Simulation summary

Calculations on ScMgIn2 (P4/mmm) with r²SCAN yield a G of 46.2 GPa, an E of 112 GPa, a Poisson ratio (ν) of 0.21, a D_calc of 5.69 g/cm^3, a K of 64.5 GPa and an elastic anisotropy index Aᵁ of 0.07.

Calculations on SrNi6P2 (Cmmm) with r²SCAN yield a G of 33.0 GPa, an E of 89.1 GPa, a Poisson ratio (ν) of 0.35, a D_calc of 6.59 g/cm^3, a K of 92.2 GPa and an elastic anisotropy index Aᵁ of 11.